According to r²SCAN, Mg<sub>4</sub>B<sub>6</sub>O<sub>12</sub>S (space group No. 217) (remark: signs depend on the cell's orientation) has a d<sub>14</sub> (SHG) of 0.94 pm/V.
At the r²SCAN level, Al<sub>2</sub>AsP (space group No. 122) (remark: signs depend on the cell's orientation) shows a d<sub>14</sub> (SHG) of -20.2 pm/V.